formula	space group	theory	bulk modulus [GPa]
rhombohedral SrLa2ZrO6	R-3	SevenNet-l3i5 (machine-learned potential)	92
cubic ordered In0.25Al0.75P	P-43m	r2SCAN meta-GGA	84
orthorhombic BaSrAuGe3	Fmmm	r2SCAN meta-GGA	56
trigonal Zr3CN2	P-3m1	r2SCAN meta-GGA	250
InAlTe3	Cc	r2SCAN meta-GGA	23
monoclinic Ni2Pd3O8	C2/m	r²SCAN+U	147